First-principles data

Al3 B1 Ga1 P5 [#160] by mTASK => theoretical E_gap 1.72 eV
Cd3 Hg1 Se4 [#25] by DFT-HSE06 => theoretical E_gap 1.09 eV